First-principles data

Formula & Space group & System & Method & Average nearest-neighbor distance ⟨d$_{NN}$⟩ [angstrom] & Mean bond length between the Ga site and its 4 nearest neighbours [angstrom] \\
\hline
CuAgGa$_{2}$S$_{2}$Se$_{2}$ & P1 & in the CuAgIn$_{2}$S$_{2}$Se$_{2}$ lattice & r2SCAN & 2.440 & 2.449 \\